DFT results

Calculations on the (110) surface of Cu6SnWSe8 in F-43m (ending in half a plane of Cu4Se4 over Cu2SnWSe4, from the bulk band edges) with HSE06 yield a valence band maximum below the vacuum level of 5.43 eV.
Calculations on trigonal ScAgMo2O8 in P-3m1 with PBEsol yield a lowest zone-center optical phonon frequency (negative if imaginary) of -51.93 cm⁻¹, an orientationally averaged electronic relative permittivity ε_r,∞ of 4.114, a polarization-averaged long-wavelength refractive index of 2.028 and a refractive index difference n_e − n_o of -0.177.